First-principles data

Calculations on CuSrO₆I in P312 with PBEsol yield a conventional cell volume (9 atoms) of 122.7 Å³. Calculations on PbSiCl6 in Fm-3m with r2SCAN yield a cell volume (Z = 4) of 1047 Å³. Calculations on Ra5Hg3Sb in P21/c with r²SCAN+D4 yield a unit cell volume (Z = 4) of 1585 Å³. With r2SCAN, we obtain for AgRu₂Y₃ in P4/mmm a volume of the unit cell of 126.1 Å³ and a number of formula units Z of 1. Calculations on NiHf₃Si₄ in Pm with PBEsol yield a unit cell volume (8 atoms) of 126.3 Å³ and a volume per atom of 15.78 Å³. With Tersoff (force field), we obtain for wurtzite Si₀.₅Ge₀.₅ a conventional cell volume (4 atoms) of 85.09 Å³ and a volume per atom of 21.27 Å³. With vdW-DF, we obtain for Rb3VO4 in P-43m a unit cell volume (8 atoms) of 188.6 Å³. Calculations on Ge3As6S in C2/m with r²SCAN+rVV10 yield a cell volume V (160 atoms) of 3789 Å³.